{"compound": "AgZnGaS3", "space_group": "I-42d", "method": "HSE06", "static dielectric constant": 9}
{"compound": "PbGe2O6", "space_group": "P-31m", "method": "r²SCAN", "static dielectric constant": 16}
{"compound": "matlockite-type lead fluorobromide", "method": "r²SCAN", "static dielectric constant": 54}
{"compound": "Cu2MgCl4", "space_group": "P-42m", "method": "PBEsol", "static dielectric constant": 6}